TmFe4Si2 (thulium iron silicide) (space group #58) | DFT-r2SCAN | unit cell volume: 194.9 Å³ | number of atoms in the cell: 14
oP10-chromium tetraboride | DFT-r2SCAN | unit-cell volume: 73.00 Å³ | number of atoms in the cell: 10